Computed values

Within r2SCAN meta-GGA, CaCuScS3 [Pnma] is found to have a shortest Cu–S bond length of 2.27 Å, a shortest Sc–S bond length of 2.58 Å and a shortest Ca–S bond length of 2.84 Å.